Simulation summary

r²SCAN predicts that intermetallic In<sub>8</sub>GaSn<sub>2</sub> (Immm, #71) has an ε<sub>2</sub> at 3 eV excluding the intraband (Drude) term of 6.4 and an ε<sub>2</sub> at 5 eV excluding the intraband (Drude) term of 1.3.
r²SCAN gives TiPd6Au5 (Cmmm) an ε<sub>2</sub> at 3 eV excluding the intraband (Drude) term of 13 and an ε<sub>2</sub> at 5 eV excluding the intraband (Drude) term of 5.6.